| compound | space group | system | functional | surface ionisation energy [eV] |
|---|---|---|---|---|
| MgCu$_{2}$SiS$_{4}$(010) surface | Pmn2$_{1}$ | - | r²SCAN | 5.29 |
| barytocalcite barium calcium carbonate(100) surface | - | top layer O, then 2 O, from the bulk band edges | HSE | 7.03 |